Computed values

r2SCAN+rVV10 predicts that LaPdBi (P63/mmc, no. 194) has a D(EF) of 0.12 per eV per atom. r²SCAN gives USi2 (uranium disilicide) (I41/amd, no. 141) a D(EF) of 0.68 per eV per atom. r²SCAN predicts that Mg5PdGa4 (P4/mmm, no. 123) has a D(EF) of 0.31 per eV per atom. r²SCAN predicts that Er3Cu4Ge4 (Immm, no. 71) has a D(EF) of 0.19 per eV per atom. r²SCAN predicts that Sr2RhAg (Amm2) has a D(EF) of 0.26 per eV per atom. r²SCAN predicts that ZnGa6Sn (P-1, no. 2) has a D(EF) of 0.33 per eV per atom. r²SCAN gives ZrTiMoCu (F-43m, no. 216) a D(EF) of 0.74 per eV per atom. r²SCAN gives Sc2Hf3Zn2 (R3m, no. 160) a D(EF) of 0.49 per eV per atom.